Computed values

formula, symmetry, theory, remark, result
Mn2CoNi9, P-3m1, optB88-vdW, another spin order may be lower, net magnetic moment 13.79 μB per formula unit
tetragonal Ba4AuIn2, I4/mmm, DFT-r2SCAN, -, net moment per formula unit 0.64 μB